First-principles data

crystal; symmetry; theory; result; experiment
CsBrF2; Pnma; r²SCAN shifted to the HSE06 gap; "refractive index n (λ → ∞) 1.58; ε_inf 2.49; index of refraction at 589 nm 1.60; long-wavelength refractive-index anisotropy 0.173; birefringence Δn at 589 nm 0.188; Abbe number 42"; -
Cs2KTl3Cl6; C2/m; r²SCAN+rVV10 shifted to the HSE06 gap; "refractive index n (λ → ∞) 1.83; ε_inf 3.35; index of refraction at 589 nm 1.88; long-wavelength refractive-index anisotropy 0.035; birefringence Δn at 589 nm 0.038; Abbe number 26"; -
K2Be3Se4; P2/c; r²SCAN shifted to the HSE06 gap; "refractive index n (λ → ∞) 2.14; ε_inf 4.60; index of refraction at 589 nm 2.22; long-wavelength refractive-index anisotropy 0.052; birefringence Δn at 589 nm 0.060; Abbe number 23"; -
RbOsH2Cl8; P-1; r²SCAN+rVV10 shifted to the HSE06 gap; "refractive index n (λ → ∞) 2.01; ε_inf 4.02; index of refraction at 589 nm 2.25; long-wavelength refractive-index anisotropy 0.083; birefringence Δn at 589 nm 0.196; energy at which direct absorption first reaches 1 per micrometre 2.32 eV"; -
K3GeO3(NH2); P-1; r²SCAN shifted to the HSE06 gap; "refractive index n (λ → ∞) 1.62; ε_inf 2.64; index of refraction at 589 nm 1.64; long-wavelength refractive-index anisotropy 0.012; birefringence Δn at 589 nm 0.014; Abbe number 46"; -
LiCe2HO3; Immm; r²SCAN shifted to the HSE06 gap; "refractive index n (λ → ∞) 2.40; ε_inf 5.74; index of refraction at 589 nm 2.62; long-wavelength refractive-index anisotropy 0.336; birefringence Δn at 589 nm 0.111; energy at which direct absorption first reaches 1 per micrometre 1.87 eV"; -
KSrPuO4; Cm; r²SCAN shifted to the HSE06 gap; "refractive index n (λ → ∞) 1.92; ε_inf 3.68; index of refraction at 589 nm 1.97; long-wavelength refractive-index anisotropy 0.108; birefringence Δn at 589 nm 0.108; Abbe number 20"; -
BaHTe; R3m; r²SCAN+rVV10 shifted to the HSE06 gap; "refractive index n (λ → ∞) 2.36; ε_inf 5.56; index of refraction at 589 nm 2.55; long-wavelength refractive-index anisotropy 0.065; birefringence Δn at 589 nm 0.088; Abbe number 8.7"; -
Na(O2)F2; P-1; r²SCAN+rVV10 shifted to the HSE06 gap; "refractive index n (λ → ∞) 2.20; ε_inf 4.84; long-wavelength refractive-index anisotropy 1.723; birefringence Δn at 589 nm 4.359; energy at which direct absorption first reaches 1 per micrometre 2.00 eV; theoretical onset energy in excess of the band gap E_g 0.02 eV"; -
C16H19BrO3; P-1; r²SCAN+rVV10 shifted to the HSE06 gap; "refractive index n (λ → ∞) 1.71; ε_inf 2.93; index of refraction at 589 nm 1.75; long-wavelength refractive-index anisotropy 0.255; birefringence Δn at 589 nm 0.293; Abbe number 29"; -
(NH3OH)3PO4; R3c; r²SCAN+rVV10 shifted to the HSE06 gap; "refractive index n (λ → ∞) 1.56; ε_inf 2.42; index of refraction at 589 nm 1.57; long-wavelength refractive-index anisotropy 0.021; birefringence Δn at 589 nm 0.022; Abbe number 82"; -
Tl2Pb2O3; C2/c; r²SCAN shifted to the HSE06 gap; "refractive index n (λ → ∞) 2.55; ε_inf 6.49; index of refraction at 589 nm 2.87; long-wavelength refractive-index anisotropy 0.157; birefringence Δn at 589 nm 0.291; energy at which direct absorption first reaches 1 per micrometre 2.45 eV"; -
Fr2PuO5; P4/mmm; r²SCAN+rVV10 shifted to the HSE06 gap; "refractive index n (λ → ∞) 1.92; ε_inf 3.67; index of refraction at 589 nm 2.04; long-wavelength refractive-index anisotropy 0.047; birefringence Δn at 589 nm 0.126; energy at which direct absorption first reaches 1 per micrometre 2.28 eV"; -
Rb3Ac3ZrO8; R-3m; r²SCAN shifted to the HSE06 gap; "refractive index n (λ → ∞) 1.82; ε_inf 3.31; index of refraction at 589 nm 1.85; long-wavelength refractive-index anisotropy 0.099; birefringence Δn at 589 nm 0.109; Abbe number 34"; -
AlAsO4; I-4; r²SCAN shifted to the HSE06 gap; "refractive index n (λ → ∞) 1.51; ε_inf 2.29; index of refraction at 589 nm 1.53; long-wavelength refractive-index anisotropy 0.013; birefringence Δn at 589 nm 0.013; Abbe number 64"; AlAsO4 (trigonal, P3121): refractive index 1.596 (at 589.6 nm)
Dy3BiO7; Cmcm; r²SCAN shifted to the HSE06 gap; "refractive index n (λ → ∞) 2.06; ε_inf 4.24; index of refraction at 589 nm 2.13; long-wavelength refractive-index anisotropy 0.070; birefringence Δn at 589 nm 0.079; Abbe number 18"; -
C6H4Au2Cl6N2S2; C2/c; r²SCAN+rVV10 shifted to the HSE06 gap; "refractive index n (λ → ∞) 1.99; ε_inf 3.94; index of refraction at 589 nm 2.09; long-wavelength refractive-index anisotropy 0.556; birefringence Δn at 589 nm 0.667; energy at which direct absorption first reaches 1 per micrometre 2.56 eV"; -
PuBrCl2; Cc; r²SCAN+rVV10 shifted to the HSE06 gap; "refractive index n (λ → ∞) 1.80; ε_inf 3.23; index of refraction at 589 nm 1.84; long-wavelength refractive-index anisotropy 0.084; birefringence Δn at 589 nm 0.100; Abbe number 25"; -
BaPbCd2F8; I-4m2; r²SCAN shifted to the HSE06 gap; "refractive index n (λ → ∞) 1.65; ε_inf 2.73; index of refraction at 589 nm 1.67; long-wavelength refractive-index anisotropy 0.007; birefringence Δn at 589 nm 0.008; Abbe number 47"; -
NaZn2(HPO4)(PO4); P-1; r²SCAN shifted to the HSE06 gap; "refractive index n (λ → ∞) 1.55; ε_inf 2.41; index of refraction at 589 nm 1.56; long-wavelength refractive-index anisotropy 0.024; birefringence Δn at 589 nm 0.024; Abbe number 73"; -
C3H3CuN2; P21/c; r²SCAN+rVV10 shifted to the HSE06 gap; "refractive index n (λ → ∞) 1.76; ε_inf 3.10; index of refraction at 589 nm 1.81; long-wavelength refractive-index anisotropy 0.196; birefringence Δn at 589 nm 0.201; Abbe number 20"; -
AcNpO5; Immm; r²SCAN shifted to the HSE06 gap; "refractive index n (λ → ∞) 2.04; ε_inf 4.18; index of refraction at 589 nm 2.12; long-wavelength refractive-index anisotropy 0.019; birefringence Δn at 589 nm 0.055; Abbe number 18"; -
C24H16Cd2N14O6; P-1; r²SCAN+rVV10 shifted to the HSE06 gap; "refractive index n (λ → ∞) 1.89; ε_inf 3.58; index of refraction at 589 nm 1.99; long-wavelength refractive-index anisotropy 0.514; birefringence Δn at 589 nm 0.596; Abbe number 10"; -
Y3Fe5O12; Ia-3d; r²SCAN+U shifted to the HSE06 gap; "refractive index n (λ → ∞) 2.09; ε_inf 4.37; index of refraction at 589 nm 2.16; Abbe number 20; energy at which direct absorption first reaches 1 per micrometre 3.88 eV; theoretical onset energy in excess of the band gap E_g 0.65 eV"; refractive index 2.2 (garnet, single crystal, at 1310 nm), electronic permittivity 4.84 (garnet)